DFT results

tetragonal CsPb2Br5 [I4/mcm] / optB86b-vdW / unit-cell volume (Z = 4) 1070 Å³